First-principles data

| Compound | Symmetry | Method | Result |
|---|---|---|---|
| Sc6TaNbO2 | Fm-3m, cubic | DFT (PBEsol) | unit cell volume 668.6 Å³; number of formula units Z 4 |
| TiRuO4 | Cmmm, orthorhombic | r2SCAN meta-GGA | unit cell volume 126.6 Å³; number of atoms in the cell 12; volume per atom 10.55 Å³ |
| Tl2ThSn2Te5 | C2/m, monoclinic | r²SCAN+rVV10 | unit cell volume 697.8 Å³; number of formula units Z 2 |
| Mn3PtN antiperovskite | - | r2SCAN meta-GGA | unit cell volume 63.55 Å³; number of atoms in the cell 5 |
| Fe2CrO4 | Imma, orthorhombic | r2SCAN meta-GGA | unit cell volume 292.4 Å³; number of atoms in the cell 28 |
| hexagonal MgB2 | - | DFT-LDA | unit cell volume 27.70 Å³; number of atoms in the cell 3 |
| TaW7 | P4/mmm, tetragonal | DFT (PBEsol) | unit cell volume 127.0 Å³; number of formula units Z 1; volume per atom 15.88 Å³ |
| La2Ru2I | P63/mmc, hexagonal | DFT (PBEsol) | unit cell volume (10 atoms) 277.5 Å³ |
| NaCe(CO3)2 | Pmc21, orthorhombic | r²SCAN+U | unit cell volume 235.2 Å³; number of formula units Z 2; volume per atom 11.76 Å³ |
| Na2HCl | P4/mmm, tetragonal | HSE06 hybrid DFT | unit cell volume (Z = 1) 78.78 Å³ |
| ZnSiO3 ilmenite | - | DFT-LDA | unit cell volume (hexagonal axes, 30 atoms) 262.9 Å³; volume per atom 8.764 Å³ |
| RuCoNi2Al5 | Pmm2, orthorhombic | DFT (PBEsol) | unit cell volume 132.9 Å³; number of formula units Z 1 |
| ErNi2Ge | Pnma, orthorhombic | DFT (PBE) | unit cell volume 250.6 Å³; number of formula units Z 4 |
| ordered Cs1.5KNa0.5As | C2/m, monoclinic | SevenNet-l3i5 (machine-learned potential) | unit cell volume (16 atoms) 764.7 Å³ |
| AgMo2(PO4)3 | C2, monoclinic | r²SCAN+U | unit cell volume (Z = 4) 977.8 Å³; volume per atom 13.58 Å³ |
| C49 HfSi2 | Cmcm, orthorhombic | DFT (PBEsol) | unit cell volume 190.7 Å³; number of formula units Z 4 |
| V2O3(SeO4)2 | C2/c, monoclinic | r²SCAN+rVV10 | unit cell volume (60 atoms) 753.6 Å³ |
| CoAg | R-3m, rhombohedral | r2SCAN meta-GGA | unit cell volume (hexagonal axes) 86.23 Å³; number of atoms in the cell 6 |
| In2Ti2O7 | C2/m, monoclinic | r²SCAN+D3(BJ)-ATM | unit cell volume (Z = 2) 299.4 Å³ |
| Cd2SSe | Pmmn | DFT (PBEsol) | unit cell volume 168.4 Å³; number of atoms in the cell 8 |
| La2SnTe | R-3m, rhombohedral | DFT (PBEsol) | unit cell volume (hexagonal axes, Z = 3) 403.4 Å³; volume per atom 33.61 Å³ |
| WNi2Rh3 | Cmmm, orthorhombic | r2SCAN meta-GGA | unit cell volume 156.6 Å³; number of atoms in the cell 12; volume per atom 13.05 Å³ |
| TmRu2Ge2 | I4/mmm, tetragonal | r2SCAN meta-GGA | unit cell volume 173.2 Å³; number of formula units Z 2 |
| MgYZn | P-62m, hexagonal | r2SCAN meta-GGA | unit cell volume (Z = 3) 203.3 Å³ |